{"compound": "Ti2Nb6Sn", "space_group": "C2/m", "method": "r²SCAN", "optical absorption per unit volume of a small spherical particle in water between 400 and 700 nm [μm²/μm³]": 13, "optical absorption per unit volume of a small spherical particle in water between 700 and 1350 nm [μm²/μm³]": 3.8}
{"compound": "BaSr2MgO", "space_group": "P4/mmm", "method": "r2SCAN+rVV10", "optical absorption per unit volume of a small spherical particle in water between 400 and 700 nm [μm²/μm³]": 32, "optical absorption per unit volume of a small spherical particle in water between 700 and 1350 nm [μm²/μm³]": 14}
{"compound": "YMgAl4", "space_group": "Immm", "method": "r²SCAN", "optical absorption per unit volume of a small spherical particle in water between 400 and 700 nm [μm²/μm³]": 9.3, "optical absorption per unit volume of a small spherical particle in water between 700 and 1350 nm [μm²/μm³]": 3.7}
{"compound": "intermetallic Ag3Zn2Al2", "space_group": "P-1, #2", "method": "r²SCAN", "optical absorption per unit volume of a small spherical particle in water between 400 and 700 nm [μm²/μm³]": 9.2, "optical absorption per unit volume of a small spherical particle in water between 700 and 1350 nm [μm²/μm³]": 2.5}
{"compound": "yttrium platinum gold germanide Y2Pt4AuGe3", "space_group": "P-4m2, #115", "method": "r²SCAN", "optical absorption per unit volume of a small spherical particle in water between 400 and 700 nm [μm²/μm³]": 19, "optical absorption per unit volume of a small spherical particle in water between 700 and 1350 nm [μm²/μm³]": 6.5}
{"compound": "intermetallic Nb2MoMn", "space_group": "Fm-3m, #225", "method": "r²SCAN", "optical absorption per unit volume of a small spherical particle in water between 400 and 700 nm [μm²/μm³]": 8.4, "optical absorption per unit volume of a small spherical particle in water between 700 and 1350 nm [μm²/μm³]": 4.1}
{"compound": "Zr5Fe4Rh", "space_group": "P4/mmm", "method": "r²SCAN", "optical absorption per unit volume of a small spherical particle in water between 400 and 700 nm [μm²/μm³]": 13, "optical absorption per unit volume of a small spherical particle in water between 700 and 1350 nm [μm²/μm³]": 5.8}
{"compound": "titanium iridium sulfide Ti3IrS8", "space_group": "R-3m, #166", "method": "r2SCAN+rVV10", "optical absorption per unit volume of a small spherical particle in water between 400 and 700 nm [μm²/μm³]": 12, "optical absorption per unit volume of a small spherical particle in water between 700 and 1350 nm [μm²/μm³]": 6.5}